TiSb3S8 in R-3m, at 300 K by r2SCAN+rVV10 → frequency below which heat is carried (50%) 37 cm-1, frequency below which heat is carried (90%) 106 cm-1
V2Mn2MgO8 in No. 38, evaluated at temperature T = 300 K by r2SCAN+U → frequency below which heat is carried (50%) 64 cm-1, frequency below which heat is carried (90%) 208 cm-1
IrYSr3O6 in No. 167, evaluated at temperature T = 300 K by r2SCAN → frequency below which heat is carried (50%) 73 cm-1, frequency below which heat is carried (90%) 161 cm-1
La2OTe2 in No. 72, evaluated at temperature T = 600 K by r2SCAN+rVV10 → frequency below which heat is carried (50%) 42 cm-1, frequency below which heat is carried (90%) 117 cm-1
NiV2Te2O10 in P-1, at 600 K by r2SCAN+U → frequency below which heat is carried (50%) 64 cm-1, frequency below which heat is carried (90%) 355 cm-1
zinc sulfide in No. 186, evaluated at temperature T = 300 K by r2SCAN → frequency below which heat is carried (50%) 62 cm-1, frequency below which heat is carried (90%) 107 cm-1
NbLa2RbO6 in No. 12, evaluated at temperature T = 600 K by r2SCAN → frequency below which heat is carried (50%) 51 cm-1, frequency below which heat is carried (90%) 236 cm-1
Ca4SbNTe in No. 63, evaluated at temperature T = 600 K by r2SCAN+rVV10 → frequency below which heat is carried (50%) 48 cm-1, frequency below which heat is carried (90%) 203 cm-1
Li2BeF4 in R-3, at 600 K by r2SCAN → frequency below which heat is carried (50%) 55 cm-1, frequency below which heat is carried (90%) 187 cm-1
BaZr2O5 in C2/m, at 300 K by r2SCAN → frequency below which heat is carried (50%) 75 cm-1, frequency below which heat is carried (90%) 418 cm-1
MgSb2Se4 in No. 12, evaluated at temperature T = 600 K by r2SCAN+rVV10 → frequency below which heat is carried (50%) 30 cm-1, frequency below which heat is carried (90%) 98 cm-1
Ga2ZnSiAs4 in No. 121, evaluated at temperature T = 300 K by r2SCAN → frequency below which heat is carried (50%) 52 cm-1, frequency below which heat is carried (90%) 108 cm-1
bixbyite-type praseodymium(III) oxide, evaluated at temperature T = 300 K by r2SCAN → frequency below which heat is carried (50%) 44 cm-1, frequency below which heat is carried (90%) 105 cm-1
WMg2CaN4 in No. 31, evaluated at temperature T = 600 K by r2SCAN → frequency below which heat is carried (50%) 61 cm-1, frequency below which heat is carried (90%) 203 cm-1
BaSbF7 in P-1, at 300 K by r2SCAN → frequency below which heat is carried (50%) 39 cm-1, frequency below which heat is carried (90%) 244 cm-1
PdCuO2 in No. 53, evaluated at temperature T = 300 K by r2SCAN → frequency below which heat is carried (50%) 75 cm-1, frequency below which heat is carried (90%) 165 cm-1